DFT results

Ni₂BrCl₃ (R-3m, #166) / r²SCAN+U / theoretical density 3.94 g/cm^3 / ΔE vs. competing phases 8 meV atom⁻¹